Calculated properties

r2SCAN+rVV10 predicts that Pb2GeBr6 (P-31m, trigonal) has an energy offset between the first and second valence bands of 0.24 eV.
r2SCAN+rVV10 gives C13H13N (P21) an energy offset between the first and second valence bands of 0.00 eV.